With DFT-r2SCAN, we obtain for Y3Cu3AlIn2 (Amm2) an average bond length from Al to its 12 closest atoms of 3.022 Å.
Calculations on AlB4Zr (Pmma) (2 + 2 superlattice) with DFT-r2SCAN yield an average bond length from Al to its 12 closest atoms of 2.456 Å.